Calculated properties

1. CdMgSSe in R3m: PET-OMat-S+D3(BJ) (machine-learned potential) conventional cell volume (hexagonal axes) 305.4 Å³, number of atoms in the cell 12, volume per atom 25.45 Å³
2. Mn2Pd6Pt3Ru in P-3m1: r2SCAN conventional cell volume 179.0 Å³, number of atoms in the cell 12
3. Br3La3Si in I4132: r2SCAN conventional cell volume 1852 Å³, number of atoms in the cell 56
4. Na3OS3V in Pnma: r²SCAN+rVV10 conventional cell volume 659.2 Å³, number of atoms in the cell 32, volume per atom 20.60 Å³
5. Cl2H6N2Sr in C2/m: r²SCAN+rVV10 conventional cell volume 335.5 Å³, number of atoms in the cell 22
6. Br2Co in P-3m1: r²SCAN0 conventional cell volume 78.60 Å³, number of formula units Z 1
7. H7P2Si2 in P-1: r2SCAN conventional cell volume (Z = 2) 337.9 Å³
8. As4O5 in P21/m: rVV10 conventional cell volume 313.5 Å³, number of formula units Z 2
9. Ba8O47Pt8SeTe8 in P1: r²SCANh conventional cell volume (72 atoms) 1119 Å³, volume per atom 15.54 Å³
10. orthorhombic I: PBE0 conventional cell volume (8 atoms) 391.9 Å³
11. B6LaRu12 in R-3m: r²SCAN+SOC conventional cell volume (hexagonal axes, 57 atoms) 711.7 Å³, volume per atom 12.49 Å³
12. As2GaIn4Sb3 in Cm: PBEsol+D3(BJ) conventional cell volume 604.7 Å³, number of atoms in the cell 20, volume per atom 30.24 Å³
13. Cs2Ag2ZrTe4 in C222: r2SCAN conventional cell volume (18 atoms) 677.0 Å³
14. Sm in Fm-3m: r2SCAN conventional cell volume 135.5 Å³, number of atoms in the cell 4
15. F3Li4O2 in R-3m: r2SCAN conventional cell volume (hexagonal axes) 223.6 Å³, number of formula units Z 3, volume per atom 8.280 Å³
16. HfI2N2Zr in Pmm2: r²SCAN+rVV10 conventional cell volume 143.9 Å³, number of atoms in the cell 6
17. Al2MgO12P3 in Cc: r2SCAN conventional cell volume (72 atoms) 1511 Å³, volume per atom 20.99 Å³
18. BeC4Sc3 in Immm: r2SCAN conventional cell volume (Z = 2) 175.8 Å³
19. Hf2MoNbO8 in C222: r2SCAN conventional cell volume 325.5 Å³, number of atoms in the cell 24, volume per atom 13.56 Å³
20. AlAs5Ga4 in R3m: PBEsol conventional cell volume (hexagonal axes) 681.1 Å³, number of atoms in the cell 30
21. NaPt2S3 in P63mc: optB86b-vdW conventional cell volume (Z = 4) 485.8 Å³
22. Li6S2Se in I4/mmm: PBEsol conventional cell volume (Z = 2) 290.8 Å³, volume per atom 16.15 Å³
23. NaHSe in Cc: r2SCAN conventional cell volume 299.3 Å³, number of atoms in the cell 12, volume per atom 24.94 Å³
24. AlP in P63/mmc: LDA conventional cell volume 95.27 Å³, number of atoms in the cell 4